tetragonal STO / rigid-ion Morse (force field) (remark: doubtful) / conventional cell volume 241.4 Å³ / number of formula units Z 4 / volume per atom 12.07 Å³
alpha-ThSi2-type lanthanum digermanide (No. 141) / DFT-r2SCAN / unit cell volume 289.3 Å³ / number of atoms in the cell 12
A15 Nb3Al (Pm-3n) / MACE-MPA-0 (machine-learned potential) / unit cell volume 141.1 Å³ / number of atoms in the cell 8
Hf₇V (No. 187) / DFT-PBE (remark: doubtful) / volume of the unit cell 172.8 Å³ / number of atoms in the cell 8
HfPdAu2 (Pmmn) / DFT-r2SCAN / volume of the conventional unit cell 137.8 Å³ / number of formula units Z 2 / volume per atom 17.22 Å³
Ti₉C₂N₄ (No. 165) / DFT-r2SCAN / conventional cell volume (30 atoms) 341.7 Å³
Hf4TlGaN2 (P-6m2) / DFT-r2SCAN / volume of the unit cell (Z = 1) 128.5 Å³ / volume per atom 16.07 Å³
Ta₄V₃Rh (No. 123) / DFT-r2SCAN / unit cell volume 125.1 Å³ / number of formula units Z 1